Calculated properties

When CsLiPbTe2 (I-4m2) is calculated with r²SCAN, the cell volume V is 402.9 Å³ and the number of atoms in the cell is 10.

When NpRh2Si2 (I4/mmm) is calculated with SevenNet-l3i5 (machine-learned potential), the unit cell volume (Z = 2) is 163.7 Å³.

We ran r²SCAN+D3(BJ) on Sb8SeS5Te6 (Pm) and found that its unit cell volume is 575.1 Å³, its number of atoms in the cell is 20 and its volume per atom is 28.76 Å³.

When Pb2Si2Ge3C (Fmm2) is calculated with PBEsol, the unit cell volume (Z = 4) is 716.4 Å³ and the volume per atom is 22.39 Å³.

We ran MACE-MPA-0 (machine-learned potential) on cobalt aluminide (P3m1) and found that its volume of the unit cell is 51.47 Å³ and its number of atoms in the cell is 4.

We ran rev-vdW-DF2 on PbTeS4 (P2/m) and found that its cell volume V is 141.8 Å³ and its number of atoms in the cell is 6.

We ran MACE-MPA-0+D3(BJ) (machine-learned potential) on Ga6P3As2Sb (P1) and found that its cell volume is 267.6 Å³ and its number of formula units Z is 1.

We ran PBEsol on Zn8S3O2SeTe2 (Pmm2) and found that its volume of the unit cell is 311.3 Å³ and its number of atoms in the cell is 16.